Simulation summary

formula	symmetry	method	remark	magnetic moment per formula unit [μB]
Rh3Sc2Sn	P-3m1	r2SCAN	-	0.00
BPSi2	I2_12_12_1	r2SCAN	-	0.00
K2RuSbO6	P23	r2SCAN	the magnetic order is undecided	1.0
CoF4Rb	Amm2	PBE+U	another spin order may be lower	1.33
MnPt6W	P4/mmm	r2SCAN	-	0.00
Co2FeNPd	P4/mmm	HSE06	-	7.10
CaK4Mo2S6	C2	r2SCAN	-	0.00
LiN5Sc2Ti2	P-1	HSE06	-	0.00